Computed values

## Ta₆NiRu [Pm3̄, cubic]
DFT-r2SCAN results
minimum Ta–Ta interatomic distance: 2.55 angstrom
distance between the nearest tantalum and nickel atoms: 2.85 angstrom
distance between the nearest tantalum and ruthenium atoms: 2.85 angstrom

## NiPd₆Pt₂ [C2/m, monoclinic]
DFT-r2SCAN results
distance between the nearest nickel and palladium atoms: 2.69 angstrom
minimum Pd–Pd interatomic distance: 2.69 angstrom
minimum Pt–Pt interatomic distance: 2.73 angstrom

## ZrTiGe [P6̄2m, hexagonal]
DFT-r2SCAN results
distance between the nearest titanium and germanium atoms: 2.57 angstrom
distance between the nearest zirconium and germanium atoms: 2.85 angstrom

## TlNp₂Br₆ [C2/m, monoclinic]
r2SCAN+rVV10 results
distance between the nearest neptunium and bromine atoms: 2.91 angstrom
distance between the nearest thallium and bromine atoms: 3.24 angstrom

## CIPS (CuInP₂S₆)
r2SCAN+rVV10 results
distance between the nearest phosphorus and sulfur atoms: 2.02 angstrom
distance between the nearest copper and sulfur atoms: 2.21 angstrom
distance between the nearest indium and sulfur atoms: 2.57 angstrom

## MnInWO6 [P42nm]
r2SCAN+U results
distance between the nearest tungsten and oxygen atoms: 1.85 angstrom
distance between the nearest manganese and oxygen atoms: 1.95 angstrom
distance between the nearest indium and oxygen atoms: 2.12 angstrom

## K₂PtTe₂ [Immm, orthorhombic]
r2SCAN+rVV10 results
distance between the nearest platinum and tellurium atoms: 2.65 angstrom
distance between the nearest potassium and tellurium atoms: 3.48 angstrom

## C14H8ClCuN5O4 [Cc]
r2SCAN+rVV10 results
distance between the nearest carbon and hydrogen atoms: 1.08 angstrom
distance between the nearest carbon and nitrogen atoms: 1.16 angstrom
minimum C–C interatomic distance: 1.36 angstrom
distance between the nearest oxygen and chlorine atoms: 1.45 angstrom
distance between the nearest copper and nitrogen atoms: 1.91 angstrom